DFT results

zinc-blende AlAs was studied in PET-OMat-S (machine-learned potential), where its unit cell volume equals 188.4 Å³ and its number of formula units Z equals 4. C2PdRb2 (space group P-3m1, #164) was studied in GGA-PBEsol, where its unit-cell volume (Z = 1) equals 128.7 Å³. Within r²SCAN, LiS2 (space group P21/c, #14) is found to have a conventional cell volume (12 atoms) of 240.4 Å³. Within LDA, GeI3 (space group R-3) is found to have a unit cell volume (hexagonal axes) of 916.0 Å³ and a number of atoms in the cell of 24. Pd5Ag2Si3 (space group P1) was studied in r²SCAN, where its volume of the unit cell (80 atoms) equals 1192 Å³. BiMg2Sn2 (space group P21/m, #11) was studied in r²SCAN+rVV10, where its cell volume (Z = 2) equals 262.1 Å³. Within OFR2, paraelectric ISSb is found to have a unit cell volume (12 atoms) of 358.2 Å³. ZnAl2GeN4 (space group Pmn21) was studied in r²SCAN+rVV10, where its cell volume V (Z = 2) equals 173.1 Å³. Ca2Ni (space group Pnma, #62) was studied in GGA-PBEsol, where its unit cell volume equals 332.3 Å³ and its number of formula units Z equals 4. Zn2V2O7 (space group P-1) was studied in r²SCAN, where its unit cell volume (22 atoms) equals 264.2 Å³. NiO4Sr2 (space group I4/mmm, #139) was studied in r²SCAN, where its unit cell volume equals 177.8 Å³ and its number of atoms in the cell equals 14. Within r²SCAN, Be4SeTe3 (space group P-4m2, #115) is found to have a cell volume V of 169.8 Å³ and a number of atoms in the cell of 8. GaLaSSe (space group Pm, #6) was studied in HSE, where its unit cell volume equals 94.98 Å³ and its number of atoms in the cell equals 4. AgGa2NaTe4 (space group I-42m, #121) was studied in PET-OMat-S+D3(BJ) (machine-learned potential), where its unit cell volume equals 508.3 Å³ and its number of formula units Z equals 2. Al2LiNi (space group Fm-3m, #225) was studied in HISS, where its unit cell volume (Z = 4) equals 196.9 Å³. P2YZr (space group R-3m, #166) was studied in GGA-PBEsol, where its unit cell volume (hexagonal axes) equals 236.5 Å³ and its number of atoms in the cell equals 12.